Q: What does r²SCAN give for Sn2CdBeP4 [I-4, #82]?
A: The fixed-lattice dE_VBM/dT at 300 K is 0.11 meV/K, the zero-point renormalization of the valence band maximum at fixed lattice parameters is 24 meV and the valence band edge shift at 300 K (fixed lattice) is 45 meV.

Q: What does r²SCAN give for Sr2ScSbO6 [P21/c]?
A: The fixed-lattice dE_VBM/dT at 300 K is 0.37 meV/K, the zero-point renormalization of the valence band maximum at fixed lattice parameters is 312 meV and the valence band edge shift at 300 K (fixed lattice) is 368 meV.

Q: What does r²SCAN give for In2Li2SiS6 [Cc, #9]?
A: The CBM shift per unit temperature at 300 K excluding lattice expansion is -0.40 meV/K, the zero-point shift ΔE_CBM excluding lattice expansion is -90 meV and the fixed-lattice ΔE_CBM(300 K) is -170 meV.

Q: What does r²SCAN give for TiGe2O6 [C2/c]?
A: The CBM shift per unit temperature at 300 K excluding lattice expansion is -0.34 meV/K, the zero-point shift ΔE_CBM excluding lattice expansion is -293 meV and the fixed-lattice ΔE_CBM(300 K) is -347 meV.

Task: estimate the r²SCAN result for chalcopyrite SnMgAs2 [I-42d, #122].
Answer: CBM shift per unit temperature at 300 K excluding lattice expansion -0.17 meV/K, zero-point shift ΔE_CBM excluding lattice expansion -18 meV and fixed-lattice ΔE_CBM(300 K) -57 meV

Q: What does r²SCAN give for hexagonal GaTe?
A: The fixed-lattice dE_VBM/dT at 300 K is 0.01 meV/K, the zero-point renormalization of the valence band maximum at fixed lattice parameters is 10 meV and the valence band edge shift at 300 K (fixed lattice) is 9 meV.

Task: estimate the r²SCAN result for AlLiP2S6 [C2/c, #15].
Answer: fixed-lattice dE_VBM/dT at 300 K 0.31 meV/K, zero-point renormalization of the valence band maximum at fixed lattice parameters 113 meV and valence band edge shift at 300 K (fixed lattice) 167 meV

Task: estimate the r²SCAN result for NbO2 [P21/c].
Answer: fixed-lattice dE_VBM/dT at 300 K 0.23 meV/K, zero-point renormalization of the valence band maximum at fixed lattice parameters 125 meV and valence band edge shift at 300 K (fixed lattice) 158 meV